Simulation summary

* Nb4Mn4Ni4Al3Ga in No. 215: HSE06 hybrid DFT heat of formation 0.08 eV/atom